BaAl2 (Fd-3m); PBEsol+D3(BJ); average volume per atom 23.5 Å³/atom
tetragonal Cs2PbI2Br2 (I4/mmm); r2SCAN+rVV10; average volume per atom 46.5 Å³/atom
CdSe (P63/mmc); MS2 (remark: doubtful: it includes the strain energy of another functional's geometry); E_form -0.46 eV per atom [expt.: CdSe (α (hexagonal), P63mc): formation enthalpy = -136 kJ/mol (298 K)]
cubic MgAuP (F-43m); HSE06 with spin-orbit coupling; SOC-included electronic gap at the HSE06 level 0.00 eV; signed inversion gap at the HSE06 level (positive if normal, negative if inverted) -1.80 eV; topological gap (HSE06) 0.00 eV